Calculated properties

r2SCAN+rVV10 gives a film of orthorhombic Ir$_{2}$Si(100) on tetragonal AlInP$_{2}$(100) [zincblende (110)] a shortest film–substrate distance of 2.29 Å and an interfacial dipole shift of -0.36 eV.

r²SCAN predicts that uranium dinitride (UN$_{2}$) (Fm-3m, cubic) (remark: without LO-TO splitting) has a top zone-centre optical mode of 513 cm^-1.

r2SCAN with HSE06 band edges predicts that magnesium-site copper ($\mathrm{Cu_{Mg}}$) in magnesium diselenite (MgSe$_{2}$O$_{5}$) (Pbcn, orthorhombic) (in the growth limit that most favours this defect) (remark: further charges may be stable) has a formation energy E$_{f}$ of the defect with charge +1 for a Fermi level at the top of the valence band of -0.26 eV, a formation energy E$_{f}$ of the defect with charge 0 for a Fermi level at the top of the valence band of 0.40 eV and a formation energy E$_{f}$ of the defect with charge -1 for a Fermi level at the top of the valence band of 3.12 eV.

r2SCAN+rVV10 gives Ba$_{2}$SrSnN (P4/mmm, tetragonal) a shear modulus of 24.0 GPa, a Young's modulus E of 60.2 GPa, a Poisson ratio (ν) of 0.25, a ρ$_{calc}$ of 5.20 g/cm³, an incompressibility K of 40.3 GPa and a universal anisotropy of 0.07.

PBEsol predicts that Cd$_{2}$TeSO$_{8}$ (P-4m2, tetragonal) (at 0.5 gigapascals) (remark: doubtful: the cell may not be fully relaxed) has a volume per atom of 26.6 Å³/atom.

r²SCAN gives MnFeSn$_{4}$ (I422, tetragonal) a ρ$_{calc}$ of 8.08 g/cm³, an E$_{hull}$ (compound itself excluded from the hull) of 89 meV per atom, a cohesive energy of the solid of 3.39 eV/atom and an electronic density of states at the Fermi level N(E$_{F}$) of 0.47 per eV per atom.

r²SCAN predicts that Ca$_{11}$Fe$_{2}$N$_{10}$ (Cm, monoclinic) has a T$_{C}$ of 9.3 K, a magnetic transition temperature (MFA) of 13 K, a Weiss temperature of 6.0 K and a magnon band width of 5.0 meV.

r2SCAN+rVV10 gives R-3m Bi2Se3(0001) on Fm-3m PbSe(100), fit 2 a W$_{sep}$ of 0.330 J/m2, a shortest film–substrate distance of 3.38 Å and an interfacial dipole shift of 0.479 eV.

RS-DDH gives C$_{2}$N$_{2}$Te$_{2}$ (P2$_{1}$2$_{1}$2$_{1}$, orthorhombic) (at 4 gigapascals) a computed lowest direct band-gap energy E$_{dir}$ of 3.206 eV.

r²SCAN predicts that CrB-type HfAl (Cmcm, orthorhombic) has an average imaginary part of the interband relative permittivity (800–2500 nm) of 22.

r2SCAN+rVV10 predicts that KLiPuSe$_{3}$ (Cmcm, orthorhombic) has a CBM effective mass of 6.00 m_e.

HSE06 gives oxygen-site fluorine ($\mathrm{F_{O}}$) in pre-perovskite lead(II) titanate (I4/m, tetragonal) (Wyckoff site 8h, x = 0.26, y = 0.55, z = 0) (remark: further charges may be stable) a (+/0) donor level above the valence band of 3.01 eV and a (+/0) donor level below the conduction band of 0.51 eV.